DFT results

NbRhZn in P-62m | r2SCAN | ε″ (interband, 3 eV): 20 | ε″ (interband, 5 eV): 12
BiScSbO6 in P-31c | r2SCAN | ε″ (interband, 3 eV): 1.5 | ε″ (interband, 5 eV): 2.0
Ca2RhAl3 in P63/mmc | r2SCAN | ε″ (interband, 0.5 eV): 51 | ε″ (interband, 0.75 eV): 26 | ε″ (interband, 1 eV): 25 | ε″ (interband, 1.25 eV): 22 | ε″ (interband, 1.5 eV): 22 | ε″ (interband, 2 eV): 20
ZnZr₂B₂ in No. 65 | r2SCAN | ε″ (interband, 3 eV): 15 | ε″ (interband, 5 eV): 9.3
Al₂InZr in No. 123 | r2SCAN | ε″ (interband, 3 eV): 18 | ε″ (interband, 5 eV): 14
AlW₄V₅ in No. 123 | r2SCAN | ε″ (interband, 0.5 eV): 114 | ε″ (interband, 0.75 eV): 88 | ε″ (interband, 1 eV): 54 | ε″ (interband, 1.25 eV): 47 | ε″ (interband, 1.5 eV): 34 | ε″ (interband, 2 eV): 23
Be₁₃Ba in No. 226 | r2SCAN | ε″ (interband, 0.5 eV): 51 | ε″ (interband, 0.75 eV): 36 | ε″ (interband, 1 eV): 27 | ε″ (interband, 1.25 eV): 40 | ε″ (interband, 1.5 eV): 24 | ε″ (interband, 2 eV): 17
In₃Pt₂RhY₃ in No. 189 | r2SCAN | ε″ (interband, 0.5 eV): 53 | ε″ (interband, 0.75 eV): 37 | ε″ (interband, 1 eV): 27 | ε″ (interband, 1.25 eV): 22 | ε″ (interband, 1.5 eV): 14 | ε″ (interband, 2 eV): 15
Mg3Zn8Sn in P3m1 | r2SCAN | ε″ (interband, 3 eV): 8.9 | ε″ (interband, 5 eV): 1.7
ZnMg₂Ca₃ in No. 123 | r2SCAN | ε″ (interband, 3 eV): 5.2 | ε″ (interband, 5 eV): 2.4
RuH in Fm-3m | r2SCAN | ε″ (interband, 0.5 eV): 56 | ε″ (interband, 0.75 eV): 61 | ε″ (interband, 1 eV): 38 | ε″ (interband, 1.25 eV): 31 | ε″ (interband, 1.5 eV): 27 | ε″ (interband, 2 eV): 27
Cu3Au8 in C2/m | r2SCAN | ε″ (interband, 0.5 eV): 56 | ε″ (interband, 0.75 eV): 22 | ε″ (interband, 1 eV): 7.8 | ε″ (interband, 1.25 eV): 4.1 | ε″ (interband, 1.5 eV): 2.5 | ε″ (interband, 2 eV): 6.4
Fe₂ThGe₂ in No. 139 | r2SCAN | ε″ (interband, 3 eV): 12 | ε″ (interband, 5 eV): 10
La2ScPd4Sb3 in P-4m2 | r2SCAN | ε″ (interband, 3 eV): 11 | ε″ (interband, 5 eV): 7.4
Ba2RhCuGa6 in R-3m | r2SCAN | ε″ (interband, 0.5 eV): 58 | ε″ (interband, 0.75 eV): 57 | ε″ (interband, 1 eV): 30 | ε″ (interband, 1.25 eV): 26 | ε″ (interband, 1.5 eV): 25 | ε″ (interband, 2 eV): 25
BiPd₆Ce in No. 123 | r2SCAN | ε″ (interband, 0.5 eV): 55 | ε″ (interband, 0.75 eV): 55 | ε″ (interband, 1 eV): 41 | ε″ (interband, 1.25 eV): 29 | ε″ (interband, 1.5 eV): 22 | ε″ (interband, 2 eV): 20
AuCaP in No. 194 | r2SCAN | ε″ (interband, 3 eV): 13 | ε″ (interband, 5 eV): 7.5
SrMg5Pt2 in Immm | r2SCAN | ε″ (interband, 0.5 eV): 79 | ε″ (interband, 0.75 eV): 46 | ε″ (interband, 1 eV): 29 | ε″ (interband, 1.25 eV): 22 | ε″ (interband, 1.5 eV): 16 | ε″ (interband, 2 eV): 10
CuPtRhZr in No. 47 | r2SCAN | ε″ (interband, 3 eV): 28 | ε″ (interband, 5 eV): 8.2
AlPd₂Sr in No. 166 | r2SCAN | ε″ (interband, 0.5 eV): 58 | ε″ (interband, 0.75 eV): 15 | ε″ (interband, 1 eV): 14 | ε″ (interband, 1.25 eV): 11 | ε″ (interband, 1.5 eV): 6.2 | ε″ (interband, 2 eV): 4.5
Cu₂Y₂La in No. 127 | r2SCAN | ε″ (interband, 0.5 eV): 80 | ε″ (interband, 0.75 eV): 56 | ε″ (interband, 1 eV): 42 | ε″ (interband, 1.25 eV): 31 | ε″ (interband, 1.5 eV): 26 | ε″ (interband, 2 eV): 13
Au₂Cu₅Pd₄ in No. 12 | r2SCAN | ε″ (interband, 0.5 eV): 37 | ε″ (interband, 0.75 eV): 31 | ε″ (interband, 1 eV): 30 | ε″ (interband, 1.25 eV): 27 | ε″ (interband, 1.5 eV): 23 | ε″ (interband, 2 eV): 16
Ti₃PtTe₆ in No. 148 | r2SCAN | ε″ (interband, 3 eV): 12 | ε″ (interband, 5 eV): 8.3
Cu₃CaBa₄O₉ in No. 223 | r2SCAN | ε″ (interband, 3 eV): 1.7 | ε″ (interband, 5 eV): 2.1